Calculated properties

| crystal | functional | remark | result |
|---|---|---|---|
| film of SiO2 (101) [P41212] on MnTiO3 (0001) | r2SCAN+rVV10 with HSE06 band edges | - | valence band discontinuity ΔEv (positive if higher in SiO2) -2.81 eV; conduction band discontinuity ΔEc (positive if higher in SiO2) 1.39 eV |
| P-4m2 AlGaAs2(100) [zincblende (110)] on Fd-3m La2Zr2O7(110), fit 2 | r2SCAN+rVV10 with HSE06 band edges | - | valence band discontinuity ΔEv (positive if higher in AlGaAs2) 3.34 eV; conduction band discontinuity ΔEc (positive if higher in AlGaAs2) -0.455 eV |
| film of CuBr (110) on CdSiAs2 (101), coincidence cell 2 | r2SCAN+rVV10 with HSE06 band edges | - | valence band discontinuity ΔEv (positive if higher in CuBr) -0.272 eV; conduction band discontinuity ΔEc (positive if higher in CuBr) 0.461 eV |
| film of ZnO (10-10) on InGaN2 (010) [wurtzite (10-10)] | r2SCAN+rVV10 with HSE06 band edges | - | valence band discontinuity ΔEv (positive if higher in ZnO) -0.919 eV; conduction band discontinuity ΔEc (positive if higher in ZnO) 0.00810 eV |
| film of hexagonal GaN (10-10) on AlGaN2 (010) [wurtzite (10-10)] | r2SCAN+rVV10 with HSE06 band edges | - | valence band discontinuity ΔEv (positive if higher in GaN) 0.417 eV; conduction band discontinuity ΔEc (positive if higher in GaN) -0.773 eV |
| Pnma Ca3AsN(110) on P-3m1 La2O3(0001) | r2SCAN+rVV10 with HSE06 band edges | - | valence band discontinuity ΔEv (positive if higher in Ca3AsN) 3.20 eV; conduction band discontinuity ΔEc (positive if higher in Ca3AsN) -0.44 eV |
| film of RbTmO2 (10-14) on cubic LaAlO3 (110) | r2SCAN+rVV10 with HSE06 band edges | 4f levels left out | valence band discontinuity ΔEv (positive if higher in RbTmO2) 0.309 eV; conduction band discontinuity ΔEc (positive if higher in RbTmO2) 0.557 eV |
| film of AgAlS2 (101) on InAs (110) | r2SCAN+rVV10 with HSE06 band edges | - | valence band discontinuity ΔEv (positive if higher in AgAlS2) -1.05 eV; conduction band discontinuity ΔEc (positive if higher in AgAlS2) 1.85 eV |
| film of hexagonal MoS2 (0001) on BeAl2O4 (100) | r2SCAN+rVV10 with HSE06 band edges | - | valence band discontinuity ΔEv (positive if higher in MoS2) 0.772 eV; conduction band discontinuity ΔEc (positive if higher in MoS2) -6.19 eV |
| film of PtO2 (010) on CaF2 (110) | r2SCAN+rVV10 with HSE06 band edges | - | valence band discontinuity ΔEv (positive if higher in PtO2) 0.43 eV; conduction band discontinuity ΔEc (positive if higher in PtO2) -6.95 eV |
| film of TlSe (100) on LaBr3 (10-10) | r2SCAN+rVV10 with HSE06 band edges | - | valence band discontinuity ΔEv (positive if higher in TlSe) 1.91 eV; conduction band discontinuity ΔEc (positive if higher in TlSe) -1.97 eV |
| film of Na2S5 (110) on AlInAs2 (112) [zincblende (110)] | r2SCAN+rVV10 with HSE06 band edges | - | valence band discontinuity ΔEv (positive if higher in Na2S5) -1.06 eV; conduction band discontinuity ΔEc (positive if higher in Na2S5) 0.32 eV |